Simulation summary

formula & symmetry & method & result \\
\hline
Y3Ni7Pd2 & R-3m & r²SCAN & net magnetic moment 1.45 μB/formula unit \\
ZnBiAs & P1 & r2SCAN+rVV10 & magnetic moment 0.00 μB/formula unit \\